Calculations on PbSnS$_{2}$ (No. 186) (on the lattice of CdSnS2) with r2SCAN+rVV10 yield a lowest Γ-point phonon frequency excluding acoustic modes (imaginary reported as negative) of -49.92 cm^-1. With PET-OMat-S (machine-learned potential), we obtain for Sc$_{4}$PAsBi$_{2}$ (No. 10) a lowest Γ-point phonon frequency excluding acoustic modes (imaginary reported as negative) of 66.54 cm^-1.